Compound & Space group & Functional & Result \\
\hline
infinite-layer NiNdO$_{2}$ & - & DFT (PBEsol) & unit-cell volume (Z = 1) 47.43 Å³ \\
hexagonal VNaH$_{4}$ & P$\bar{6}$ & r2SCAN meta-GGA & unit-cell volume 149.4 Å³; number of atoms in the cell 18 \\
tetragonal NiPtCo$_{2}$Cu$_{2}$ & P4/mmm & DFT (PBEsol) & unit-cell volume 69.68 Å³; number of formula units Z 1 \\
tetragonal PdK$_{3}$H$_{3}$ & P4$_{2}$/mnm & r2SCAN meta-GGA & unit-cell volume 1184 Å³; number of formula units Z 8 \\
rhombohedral W$_{2}$NbTa$_{2}$C$_{5}$ & R$\bar{3}$m & DFT (PBE) & unit-cell volume (hexagonal axes) 329.1 Å³; number of formula units Z 3; volume per atom 10.97 Å³ \\
orthorhombic Ta$_{4}$TiHf$_{3}$Si$_{4}$ & Amm2 & PET-OMAD-S (machine-learned potential) & unit-cell volume 412.0 Å³; number of atoms in the cell 24 \\
delta-HfN & - & DFT (PBEsol) & unit-cell volume (8 atoms) 91.21 Å³ \\
AlF3 & Pm-3m & DFT-LDA & unit-cell volume (Z = 1) 45.57 Å³ \\
triclinic PdB$_{3}$ & P$\bar{1}$ & r2SCAN meta-GGA & unit-cell volume (72 atoms) 673.9 Å³ \\
tetragonal Mo$_{4}$HgCaSr$_{2}$O$_{16}$ & P$\bar{4}$ & r2SCAN+rVV10 & unit-cell volume 325.7 Å³; number of formula units Z 1 \\
monoclinic MgLuCaLiS$_{4}$ & P2/m & DFT (PBEsol) & unit-cell volume 155.0 Å³; number of atoms in the cell 8 \\
hexagonal CaSr$_{5}$ & P$\bar{6}$2m & BEEF-vdW & unit-cell volume 323.5 Å³; number of formula units Z 1; volume per atom 53.92 Å³ \\
tetragonal HgCd$_{4}$S$_{5}$ & I$\bar{4}$m2 & DFT (PBE) & unit-cell volume (20 atoms) 525.5 Å³; volume per atom 26.28 Å³ \\
cubic CuHf & Pm$\bar{3}$m & DFT (PBEsol) & unit-cell volume 32.50 Å³; number of atoms in the cell 2; volume per atom 16.25 Å³ \\
CoNi4Pd4 & I4/mmm & r2SCAN meta-GGA & unit-cell volume (Z = 2) 230.4 Å³ \\
Li2CuVSe2S2 & P2, #3 & r2SCAN meta-GGA & unit-cell volume (8 atoms) 199.0 Å³; volume per atom 24.88 Å³ \\